r2SCAN meta-GGA run on hexagonal PtCo3Ge2 [P-6m2] finished: density = 11.09 g/cm^3, mean distance to the closest neighbouring atom = 2.400 Å, a = 4.162 Å, lattice parameter c = 5.164 Å, mean first-shell distance ⟨R⟩ for the Co site = 2.674 Å
r2SCAN meta-GGA run on orthorhombic Mn3Fe3Ga2 [Pmmm] finished: density = 7.50 g/cm^3, energy relative to competing phases = 35 meV/atom, crystal binding energy relative to isolated atoms = 3.78 eV per atom, N(EF) = 0.40 per eV per atom
r2SCAN meta-GGA run on CrN2 [P63/mmc] finished: density = 5.69 g/cm^3, energy relative to competing phases = 235 meV/atom, crystal binding energy relative to isolated atoms = 4.70 eV per atom
r2SCAN meta-GGA run on amorphous Fe66B34 (remark: a learned potential made the glass) finished: density = 7.09 g/cm^3
r2SCAN+rVV10 run on rhombohedral GeSe [R3m] finished: density = 5.49 g/cm^3, energy relative to competing phases = 54 meV/atom, crystal binding energy relative to isolated atoms = 3.57 eV per atom; vs observed: GeSe (Pnma): cohesive energy = 642 kJ/mol (heats of formation); GeSe (orthorhombic, Pnma): density = 5.6 g/cm³ (298 K)
DFT (PBEsol) run on monoclinic Mn3Cu11 [C2/m] finished: density = 8.713 g/cm^3, mean distance to the closest neighbouring atom = 2.537 Å, a = 8.123 Å, lattice constant b = 3.572 Å, lattice parameter c = 11.46 Å, conventional unit cell angle β = 97.83 °
r2SCAN meta-GGA run on GdAl [Pbcm] finished: density = 6.33 g/cm^3, energy relative to competing phases = 26 meV/atom, crystal binding energy relative to isolated atoms = 4.25 eV per atom, N(EF) = 0.58 per eV per atom; vs observed: density = 6.374 g/cm³ (rhombic, X-ray density)
r2SCAN meta-GGA run on Ca3RuCu2 [Pnma] finished: density = 4.05 g/cm^3, energy relative to competing phases = 37 meV/atom, crystal binding energy relative to isolated atoms = 3.43 eV per atom, N(EF) = 0.50 per eV per atom
r2SCAN meta-GGA run on rhombohedral AgMgF3 [R-3c] finished: density = 5.27 g/cm^3
r2SCAN+rVV10 run on amorphous HfO2-Al2O3-ZrO2-La2O3 (18.2 mol% ZrO2, 9.1 mol% Al2O3 and 4.5 mol% La2O3, balance HfO2) (remark: a learned potential made the glass) finished: density = 7.71 g/cm^3
r2SCAN meta-GGA run on orthorhombic HfZr2N2 [Immm] finished: density = 8.966 g/cm^3, mean distance to the closest neighbouring atom = 2.257 Å, a = 3.239 Å, lattice constant b = 4.532 Å, lattice parameter c = 9.815 Å, Zr-site bond length averaged over the 4 nearest neighbours = 2.270 Å
r2SCAN meta-GGA run on monoclinic NaY11C6 [Cm] finished: density = 4.23 g/cm^3, energy relative to competing phases = 89 meV/atom, crystal binding energy relative to isolated atoms = 5.43 eV per atom, N(EF) = 0.39 per eV per atom
r2SCAN+rVV10 run on trigonal CuMgAlTe3 [P3m1] finished: density = 5.08 g/cm^3, energy relative to competing phases = 86 meV/atom, crystal binding energy relative to isolated atoms = 3.39 eV per atom
r2SCAN+rVV10 run on orthorhombic Ba2ZnSe3 [Pnma] finished: density = 5.40 g/cm^3, energy relative to competing phases = -16 meV/atom, crystal binding energy relative to isolated atoms = 4.25 eV per atom
r2SCAN meta-GGA run on skutterudite CoAs3 finished: density = 6.83 g/cm^3, energy relative to competing phases = -77 meV/atom, crystal binding energy relative to isolated atoms = 3.62 eV per atom; vs observed: density = 6.73 g/cm³ (skutterudite)
r2SCAN meta-GGA run on hexagonal Mo3N2 [P63/mmc] finished: density = 9.38 g/cm^3, energy relative to competing phases = 1 meV/atom, crystal binding energy relative to isolated atoms = 5.73 eV per atom, N(EF) = 0.48 per eV per atom
r2SCAN meta-GGA run on V8CN8 [P-6m2], no spin finished: density = 6.22 g/cm^3, crystal binding energy relative to isolated atoms = 5.71 eV per atom, N(EF) = 0.502 per eV per atom
r2SCAN meta-GGA run on YbRuS3 [Pnma] finished: density = 6.831 g/cm^3, mean distance to the closest neighbouring atom = 2.452 Å, a = 6.619 Å, lattice constant b = 8.927 Å, lattice parameter c = 6.094 Å, mean first-shell distance ⟨R⟩ for the S site = 2.475 Å
a learned potential run on amorphous Si76Ta19Ti5 oxide finished: density = 3.133 g/cm^3, number density of atoms = 63.741 atoms/nm³, mean coordination number (CN) of cations = 4.223
r2SCAN meta-GGA run on tetragonal Li2Nb3O3 [I4/mmm] finished: density = 6.12 g/cm^3, energy relative to competing phases = 365 meV/atom, crystal binding energy relative to isolated atoms = 5.49 eV per atom, N(EF) = 0.54 per eV per atom
r2SCAN meta-GGA run on ScPd2 [Fd-3m] finished: density = 8.276 g/cm^3
r2SCAN meta-GGA run on K2TiO3 [Imm2] finished: density = 3.095 g/cm^3, mean distance to the closest neighbouring atom = 2.109 Å, a = 2.997 Å, lattice constant b = 10.79 Å, lattice parameter c = 5.774 Å, K-site bond length averaged over the 6 nearest neighbours = 2.721 Å; vs observed: K2TiO3 (orthorhombic, Cmcm): density = 3.1 g/cm³ (298 K)
r2SCAN+U run on MgTi11O20 [Pm] finished: density = 3.85 g/cm^3
r2SCAN meta-GGA run on orthorhombic Cs2HgSiSe4 [Fddd] finished: density = 4.62 g/cm^3, energy relative to competing phases = 36 meV/atom, crystal binding energy relative to isolated atoms = 3.00 eV per atom